Computed values

Q: What does DFT (r2SCAN) give for a neutral Xe interstitial in LaRu [P63/mmc] (32-atom cell) (remark: doubtful)?
A: The near-Fermi-level density of states (DOS, window half-width ≈ 0.4 eV) is 0.601 states/eV per atom.

Q: What does r2SCAN+rVV10 give for Zr at the Ti position (ZrTi) (13-fold site) in CoRh3Ti4 [P4/mmm] (1/16 substitution)?
A: The near-Fermi-level density of states (DOS, window half-width ≈ 0.4 eV) is 0.950 states/eV per atom, the spin polarization P close to the Fermi level is 12.00 % and the maximum atom-resolved spin moment is 1.456 Bohr magnetons.

Q: What does HISS give for Bi2PSbY4 [P2/m]?
A: The near-Fermi-level density of states (DOS, window half-width ≈ 0.4 eV) is 0.093 states/eV per atom and the maximum zone-centre phonon frequency ω_max of the modelled cell is 227.5 cm-1.

Task: estimate the r2SCAN+rVV10 result for Fe substituting for Ni in Nb3Ni [Pm-3n] (1 in 8).
Answer: near-Fermi-level density of states (DOS, window half-width ≈ 0.4 eV) 1.016 states/eV per atom

Q: What does DFT (r2SCAN) give for CeCoGe3 [Fmm2]?
A: The near-Fermi-level density of states (DOS, window half-width ≈ 0.4 eV) is 1.794 states/eV per atom.

Task: estimate the WC result for La4CuO7 [C2/m] (at 5 GPa).
Answer: near-Fermi-level density of states (DOS, window half-width ≈ 0.4 eV) 0.062 states/eV per atom

Task: estimate the optB86b-vdW+U+SOC result for AlSc3 [Pm-3m].
Answer: near-Fermi-level density of states (DOS, window half-width ≈ 0.4 eV) 1.274 states/eV per atom

Q: What does BEEF-vdW give for Ga substituting for Al (9-fold site) in PdAl5 [I4/mcm] (1 in 40)?
A: The near-Fermi-level density of states (DOS, window half-width ≈ 0.4 eV) is 0.286 states/eV per atom.

Task: estimate the MS-PBEl result for SZr3 [Cmcm].
Answer: near-Fermi-level density of states (DOS, window half-width ≈ 0.4 eV) 0.687 states/eV per atom

Q: What does HISS give for Al3CeIn5Pd2 [Cm] (ε_biax = +1.5% in the (100) plane)?
A: The near-Fermi-level density of states (DOS, window half-width ≈ 0.4 eV) is 0.204 states/eV per atom, the spin polarization P close to the Fermi level is 0.12 % and the maximum atom-resolved spin moment is 1.016 Bohr magnetons.

Q: What does r2SCAN+SOC give for a neutral Ru vacancy (3-fold site) in TaRuB [Pmma] (36-atom cell)?
A: The near-Fermi-level density of states (DOS, window half-width ≈ 0.4 eV) is 0.432 states/eV per atom.

Q: What does hybrid DFT (HSE06) give for W at the Sc position (WSc) (14-fold site) in Cu2GaPtSc4 [R-3m] (1/16 substitution)?
A: The near-Fermi-level density of states (DOS, window half-width ≈ 0.4 eV) is 0.485 states/eV per atom.

Task: estimate the DFT (PBEsol) result for a neutral Zn antisite on the Zr site (ZnZr) in ordered Hf0.5Zr0.5Zn2 [F-43m] (24-site supercell).
Answer: near-Fermi-level density of states (DOS, window half-width ≈ 0.4 eV) 0.743 states/eV per atom

Q: What does DFT (r2SCAN) give for V4Au3 [P6/mmm]?
A: The near-Fermi-level density of states (DOS, window half-width ≈ 0.4 eV) is 1.252 states/eV per atom and the maximum zone-centre phonon frequency ω_max of the modelled cell is 292.3 cm-1.

Task: estimate the r2SCAN+SOC result for Ti3WCu2 [P4/mmm].
Answer: near-Fermi-level density of states (DOS, window half-width ≈ 0.4 eV) 1.080 states/eV per atom

Task: estimate the DFT (PBEsol) result for a neutral Zr antisite on the Zn site (ZrZn) in AgZn6Zr2 [P6/mmm] (27-site supercell).
Answer: near-Fermi-level density of states (DOS, window half-width ≈ 0.4 eV) 0.522 states/eV per atom

Task: estimate the DFT-LDA result for AsSb2SeY4 [P2/m].
Answer: near-Fermi-level density of states (DOS, window half-width ≈ 0.4 eV) 0.271 states/eV per atom

Q: What does DFT (r2SCAN) give for holmium dodecaboride [Fm-3m]?
A: The near-Fermi-level density of states (DOS, window half-width ≈ 0.4 eV) is 0.170 states/eV per atom, the spin polarization P close to the Fermi level is -59.10 % and the maximum atom-resolved spin moment is 3.932 Bohr magnetons.

Task: estimate the hybrid DFT (HSE06) result for a neutral Cu antisite on the Ca site (CuCa) in Ca2CuN2 [I4/mmm] (25-site supercell).
Answer: near-Fermi-level density of states (DOS, window half-width ≈ 0.4 eV) 0.401 states/eV per atom

Q: What does AM05 give for 312 MAX phase C2GeTi3 (ε_biax = -1.6% in the (0001) plane)?
A: The near-Fermi-level density of states (DOS, window half-width ≈ 0.4 eV) is 0.317 states/eV per atom.

Task: estimate the DFT (PBEsol) result for a neutral Mg-site vacancy (VMg) (next to 3 Au, 1 Mg and 12 Zn) in AuMg3Zn8 [Cm] (36-site supercell).
Answer: near-Fermi-level density of states (DOS, window half-width ≈ 0.4 eV) 0.250 states/eV per atom

Q: What does DFT (PBEsol) give for AgAl2Co2 [Cm]?
A: The near-Fermi-level density of states (DOS, window half-width ≈ 0.4 eV) is 0.849 states/eV per atom, the spin polarization P close to the Fermi level is -39.02 % and the maximum atom-resolved spin moment is 1.134 Bohr magnetons.

Task: estimate the DFT (r2SCAN) result for HfN6Ti5 [P4/mmm].
Answer: near-Fermi-level density of states (DOS, window half-width ≈ 0.4 eV) 0.386 states/eV per atom

Task: estimate the DFT (r2SCAN) result for Se at the I position (SeI) in I6Na2Tc [R-3] (1/24 substitution).
Answer: near-Fermi-level density of states (DOS, window half-width ≈ 0.4 eV) 0.728 states/eV per atom

Q: What does rev-vdW-DF2 give for Pd25Ta9Zn2 [Immm] (middle impurity pair)?
A: The near-Fermi-level density of states (DOS, window half-width ≈ 0.4 eV) is 0.442 states/eV per atom.

Task: estimate the DFT (r2SCAN) result for CdCo2CuFe2GaNi [Pmm2] (1/1 SL).
Answer: near-Fermi-level density of states (DOS, window half-width ≈ 0.4 eV) 0.496 states/eV per atom, spin polarization P close to the Fermi level -38.00 % and maximum atom-resolved spin moment 3.037 Bohr magnetons

Q: What does r2SCAN+D3(BJ) give for Sr3In2O4Te2 [R-3m]?
A: The near-Fermi-level density of states (DOS, window half-width ≈ 0.4 eV) is 0.237 states/eV per atom.

Task: estimate the r2SCAN+D3(BJ) result for a neutral S vacancy (site 7 of 10) in TaMo4S10 [Cm] (30-atom cell).
Answer: near-Fermi-level density of states (DOS, window half-width ≈ 0.4 eV) 0.183 states/eV per atom

Task: estimate the hybrid DFT (HSE06) result for Sc6PSb5 [C2/m].
Answer: near-Fermi-level density of states (DOS, window half-width ≈ 0.4 eV) 0.130 states/eV per atom

Task: estimate the DFT (PBEsol) result for Au2EuP2Sr [Imm2] (using the SrCaAu2P2 cell parameters).
Answer: near-Fermi-level density of states (DOS, window half-width ≈ 0.4 eV) 1.267 states/eV per atom, spin polarization P close to the Fermi level 87.89 % and maximum atom-resolved spin moment 6.799 Bohr magnetons

Task: estimate the TASK result for Sn at the Mg position (SnMg) in BaGe2Mg2 [I4/mmm] (1/10 substitution).
Answer: near-Fermi-level density of states (DOS, window half-width ≈ 0.4 eV) 0.287 states/eV per atom

Task: estimate the v2-sregTM result for cubic Laves phase Pt2Yb.
Answer: near-Fermi-level density of states (DOS, window half-width ≈ 0.4 eV) 0.588 states/eV per atom